Simulation summary

Formula & Space group & Functional & Result \\
\hline
Ba4Mg3 & R-3m & r²SCAN & energy above hull 73 meV/atom; cohesive energy 1.89 eV/atom; states at Fermi level 1.11 per eV per atom; unenhanced Sommerfeld coefficient 18.34 mJ/(mol K²); density 3.10 g/cm³ \\
ZrNi2Al5 & I4/mmm & r²SCAN & heat capacity at constant pressure at 300 K 180.8 J/(mol K); specific heat at 300 K 0.527 J/(g K); electrons part of heat capacity 1.6 J/(mol K) \\
Cr6 Mo2 V1 & C2/m, No. 12 & r²SCAN & energy above hull 113 meV/atom; cohesive energy 4.03 eV/atom; states at Fermi level 0.34 per eV per atom; unenhanced Sommerfeld coefficient 7.20 mJ/(mol K²); density 7.54 g/cm³ \\
Nb6 Ta2 V1 & P-1, No. 2 & r²SCAN & energy above hull 44 meV/atom; cohesive energy 6.56 eV/atom; states at Fermi level 1.26 per eV per atom; unenhanced Sommerfeld coefficient 26.73 mJ/(mol K²); density 10.14 g/cm³; formation energy with spin-orbit coupling 0.018 eV/atom \\